Calculated properties

Calculations on AgCl (silver chloride) (P3m1) with r²SCAN yield a cell volume of 476.0 Å³ and a number of atoms in the cell of 20.